According to DFT (r2SCAN), Ga₅Ge₂Bi (P1) has a net magnetic moment of 0.00 μB per formula unit.